Compound & Symmetry & Theory & Result \\
\hline
Ti$_5$H$_6$ & #71 & r²SCAN & nearest neighbours (Ti–H) 1.86 Å \\
gamma-glycine (C$_2$H$_5$O$_2$N) & #144 & r²SCAN+rVV10 & nearest neighbours (H–N) 1.03 Å; nearest neighbours (C–H) 1.09 Å; nearest neighbours (C–O) 1.25 Å \\
YMg$_5$Ni & #63 & r²SCAN & nearest neighbours (Mg–Ni) 2.67 Å; nearest neighbours (Y–Ni) 2.92 Å; nearest neighbours (Mg–Mg) 3.00 Å \\
CuGeO$_3$ & #14 & r²SCAN & nearest neighbours (Ge–O) 1.78 Å; nearest neighbours (Cu–O) 1.87 Å \\
pyroxene CaZnGe$_2$O$_6$ & - & r²SCAN & nearest neighbours (Ge–O) 1.72 Å; nearest neighbours (Zn–O) 2.07 Å; nearest neighbours (Ca–O) 2.36 Å \\
CaAu$_4$Sn$_{12}$ & #204 & r²SCAN & nearest neighbours (Au–Sn) 2.75 Å; nearest neighbours (Ca–Sn) 3.67 Å \\
Na$_2$S & #194 & r²SCAN & nearest neighbours (Na–S) 2.67 Å; nearest neighbours (Na–Na) 3.13 Å \\
Tl$_3$AgMn$_2$Br$_9$ & #164 & r²SCAN+U+rVV10 & nearest neighbours (Mn–Br) 2.58 Å; nearest neighbours (Ag–Br) 2.70 Å; nearest neighbours (Tl–Br) 3.60 Å \\
MnFeCl$_5$ & #15 & r²SCAN+U+rVV10 & nearest neighbours (Fe–Cl) 2.21 Å; nearest neighbours (Mn–Cl) 2.43 Å \\
PdCu$_5$Au$_2$ & #139 & r²SCAN & nearest neighbours (Cu–Au) 2.64 Å; nearest neighbours (Cu–Cu) 2.64 Å; nearest neighbours (Pd–Cu) 2.64 Å \\
Pd$_9$Ag$_2$Sb & #123 & r²SCAN & nearest neighbours (Pd–Ag) 2.77 Å; nearest neighbours (Pd–Pd) 2.78 Å; nearest neighbours (Pd–Sb) 2.78 Å \\
Au$_6$Zn & #166 & r²SCAN & nearest neighbours (Au–Zn) 2.74 Å; nearest neighbours (Au–Au) 2.76 Å \\
LaNi3Si2 & P63/mmc & r²SCAN & nearest neighbours (Ni–Si) 2.29 Å; nearest neighbours (Ni–Ni) 2.50 Å; nearest neighbours (La–Si) 3.14 Å \\
CrMn$_2$Fe & #225 & r²SCAN & nearest neighbours (Cr–Mn) 2.54 Å; nearest neighbours (Mn–Fe) 2.54 Å \\
CsCaMnCl5 & C2/c & r²SCAN+U+rVV10 & nearest neighbours (Mn–Cl) 2.37 Å; nearest neighbours (Ca–Cl) 2.62 Å; nearest neighbours (Cs–Cl) 3.33 Å \\
Cu3MnTe2S2 & Cmm2 & r²SCAN & nearest neighbours (Mn–S) 2.23 Å; nearest neighbours (Cu–S) 2.27 Å; nearest neighbours (Mn–Te) 2.57 Å \\